First-principles data

| crystal | space group | case | method | remark | result |
|---|---|---|---|---|---|
| ScMnGe | Pnma, orthorhombic | - | r²SCAN | - | Drude plasma energy ħΩ_p 1.45 eV; Fermi-surface rms average of vF 1.46 ×10⁵ m/s; ρ0λ product 36.9 ×10⁻¹⁶ Ω m²; minimum plasma energy ħω_p 1.16 eV; highest plasma frequency ωp in any direction 1.88 eV; ρ × λ (best axis) 23.0 ×10⁻¹⁶ Ω m² |
| La₆Si₂ON | Fm3̄m, cubic | - | r²SCAN | - | CIELAB lightness L* 75; CIELAB a* -1; CIELAB b* 5; C* (CIELAB color) 5 |
| WNi₆Sb | Pmm2, orthorhombic | antimony-121 Mössbauer spectra | r²SCAN | - | Sb isomer shift relative to InSb 3.91 mm/s; quadrupole coupling eQV_zz at the Sb site -0.61 mm/s; Vzz(Sb) 1.38 ×10²¹ V/m²; ηQ(Sb) 0.95 |
| Tc₄N | C2/m, monoclinic | - | r²SCAN | - | ΔHf 0.0 eV/atom |
| La3Cu3Ga8 | Immm | - | r²SCAN | - | ρλ along the worst axis 48.9 ×10⁻¹⁶ Ω m² |
| DyCrTeO6 | P-31c | at 300 K | r2SCAN+U | - | phonon thermal conductivity (κph) 12 W/(m K); kL (no isotope scattering) 12 W/(m K); polycrystalline lattice thermal conductivity (100 nm grain size) 7.1 W/(m K); lattice thermal diffusivity 4.7 mm²/s; volumetric specific heat at constant volume 2.47 MJ/(m³ K); heat-capacity-weighted anharmonic linewidth (% of frequency) 0.77 |
| BiInSe₃ | R3m, rhombohedral | - | r2SCAN shifted to the HSE06 gap with spin–orbit coupling | - | computed absorption onset relative to the band gap 0.07 eV; direct optical absorption onset E_onset at 10 μm⁻¹ 1.82 eV; linear absorption coefficient (direct transitions, 589 nm) 32 per μm; η_max of an ideal 0.5 μm thick solar cell (direct transitions only) 20.8 % |
| HfGe₂O₆ | C2/c, monoclinic | Mn on the Hf site, in the growth that favours it most | r2SCAN with HSE06 band edges | further charges may be stable | energy of formation for net charge -1 with the electron chemical potential at the VBM 4.17 eV; energy of formation for net charge -2 with the electron chemical potential at the VBM 8.50 eV |
| Rb₂TlNi₂F₇ | I4/mmm, tetragonal | - | r2SCAN+U | - | Ni–F nearest-neighbor distance 2.00 Å; Rb–F nearest-neighbor distance 2.85 Å; Tl–F nearest-neighbor distance 2.89 Å |
| MnCdSe2 | P-6m2 | 2 + 2 superlattice | TASK | not the ground state | magnetic moment 1.2 Bohr magnetons per atom |
| Nb₃Sb | Pm3̄n, cubic | wavelength: 633, thickness: 10 | PBEsol, from the optical spectrum | - | free-carrier plasma frequency ωp 2.46 eV |
| Fm3̄m NdS(100)/Cmcm BaZnOS(010) | - | - | r2SCAN+rVV10 | this method failed a lab check: work of separation | ideal work of separation (W_sep) 0.653 J m⁻² |
| Sr₂TaO₃N | Immm, orthorhombic | - | r2SCAN with spin–orbit coupling | - | spin-orbit-induced spin splitting in the valence band 0.00 meV; valence-band spin-splitting coefficient α 0.00 eV Å; magnitude of the conduction-band spin splitting 0.00 meV; linear spin-splitting coefficient of the conduction band 0.00 eV Å |
| Sr₂Ga₂Al | C2/m, monoclinic | - | r²SCAN | - | compression modulus 39 GPa |
| B2 YIr | Pm-3m | - | BEEF-vdW | - | spin moment per Ir atom 0.00 μB |
| SnO₂-In₂O₃-Ga₂O₃ glass (27.1 mol% In₂O₃ and 11.8 mol% Ga₂O₃, balance SnO₂) | - | - | r2SCAN+rVV10 | a learned potential made the glass; this method failed its lab check; its conductivities tend to be low | thermal conductivity (Allen-Feldman, 600 K) 0.885 W/(m K) |
| DyPS₄ | I4₁/acd, tetragonal | - | r²SCAN | - | average on-site force constant of Dy 102 N/m; average on-site force constant of P 399 N/m; average on-site force constant of S 155 N/m |
| EuFeP₂O₇ | P1̄, triclinic | - | HSE | - | computed band gap Eg 2.3 eV |
| CdSc2O4 | P-42m | on the lattice of CdGa2O4 | SevenNet-l3i5 (machine-learned potential) | - | lowest zone-center optical phonon frequency (negative if imaginary) 44.75 cm-1 |
| (001) TiNi₂Cu surface | Pmmn, orthorhombic | top layer 2 Ni, then Cu | r²SCAN | - | electron work function 4.7 eV |
| orthorhombic YF₃ | - | Ca on the Y site | r2SCAN with HSE06 band edges | further charges may be stable | zero-phonon line (ZPL) for electron capture at q = 0 8.07 eV; Franck–Condon shift for electron capture at charge 0 2.67 eV; mean energy of the phonons coupled to electron capture by a center of charge 0 54 meV; lower limit on the Huang–Rhys factor for electron capture by a center of charge 0 49.1; classical barrier height Eb for radiationless electron capture at defect charge 0 2.73 eV; PL band maximum ħω_max for radiative capture of a CBM electron in charge state 0 5.40 eV |
| MgMn₄O₈ | Pc, monoclinic | - | r2SCAN+U | - | magnetic moment 0.2 Bohr magnetons per atom |
| GeSn8C | R3m | at 1.5 GPa | r²SCAN | - | volume change -2.863 % |
| F4̄3m AlAs(110)/C2/c Nb₂O₅(100) | - | - | r2SCAN+rVV10 | - | ideal work of separation (W_sep) 0.71 J m⁻²; minimum atom–atom distance between film and substrate 1.79 Å; interfacial dipole shift -0.24 eV |